DFT results

Sr3Cu8Sn4 (P6_3mc, No. 186) | DFT-r2SCAN | N(EF) including spin-orbit coupling: 0.36 per eV per atom
Hf2ZrAlN (Cmcm, No. 63) | DFT-r2SCAN | N(EF) including spin-orbit coupling: 0.47 per eV per atom | cohesive energy with SOC: 6.27 eV per atom
TiPd8Sb2 (C2/m, No. 12) | DFT-r2SCAN | N(EF) including spin-orbit coupling: 0.34 per eV per atom
Cu3AlTe4 (P-43m, No. 215) | DFT-r2SCAN | N(EF) including spin-orbit coupling: 0.59 per eV per atom